Y3Si5/Ga2AsP (110) contact by r2SCAN with HSE06 band edges (remark: this method failed a lab check: a barrier's change between two contacts on one III–V crystal; this method failed a lab check: a barrier's change between two nitrides or other such compounds on Si or Ge) => Schottky barrier Φn 0.98 eV, Schottky barrier Φp 0.83 eV
ZrP2(210) slab (#62), terminated by Zr over 2 P by r2SCAN => Δz of surface Zr (positive away from the slab center) -0.36 angstrom
K3TiCl6 (P21/c) by r2SCAN+U+rVV10 => K0 22 GPa
Y4CuSeS2 (#10) by r2SCAN => K0 81 GPa
D023-ZrGa3 by r2SCAN => magnetic moment 0.00 μB per atom
Na2Ga2O2SeS (Pm) by r2SCAN => number of 4s electrons per gallium atom in filled states 0.7, mean energy of the filled gallium 4s states measured from the valence band edge -6.08 eV, number of 4p electrons per gallium atom in filled states 1.2, mean energy of the filled gallium 4p states measured from the valence band edge -4.24 eV, number of 2p electrons per oxygen atom in filled states 5.1, mean energy of the filled oxygen 2p states measured from the valence band edge -2.53 eV
Nb12PtSn3 (#47) by r2SCAN => calculated band gap with SOC 0.00 eV
CsAcTiO4 (#11) by r2SCAN => formation energy relative to the convex hull 68 meV atom⁻¹, atomisation energy per atom 6.03 eV per atom, theoretical density 5.16 g/cc, formation energy per atom including spin-orbit coupling -3.133 eV per atom
BaLaAgSe3 (#63) by HSE06 => calculated minimum direct band gap 2.55 eV, calculated band gap with SOC 2.18 eV
Mn2GaGe (I4mm) by r2SCAN => axial strain εa (%) at a volume strain of 1% 0.35, per cent change in c-axis length for a unit-cell volume change of 1 per cent 0.30
RuPd2Pt2 (R-3m) by r2SCAN => formation enthalpy 0.02 eV per atom
a-(SiO2)0.459(ZrO2)0.365(Ta2O5)0.176 by r2SCAN+rVV10 (remark: a learned potential made the glass) => constant-volume specific heat (harmonic approximation, 500 K) 0.517 J/g·K, constant-volume specific heat (harmonic approximation, 600 K) 0.541 J/g·K
LaCuAlGe2 (I-4m2) by r2SCAN => EFG tensor eigenvalue Vzz for La 4.56 ×10²¹ V/m², EFG asymmetry parameter η at the La site 0.00, size of the La NMR quadrupolar coupling CQ 22.7 MHz, highest nuclear quadrupole resonance frequency of lanthanum 4.87 MHz, EFG tensor eigenvalue Vzz for Cu -1.23 ×10²¹ V/m², EFG asymmetry parameter η at the Cu site 0.00
Sr6CoRu2O12 (#12) by r2SCAN+U => shear modulus 65.9 GPa, Young modulus 168 GPa, ν 0.28, theoretical density 5.62 g/cc, bulk modulus 125 GPa, universal anisotropy index A^U 0.02
Mg5ZrPd4 (P4/mmm) by r2SCAN => K0 91 GPa
Mn3Ir13 (#38) by PBEsol+DMFT (remark: not the ground state) => maximum PM-phase persistent d-shell moment 2.982 μ_B, largest instantaneous d-shell moment m_inst 3.355 μ_B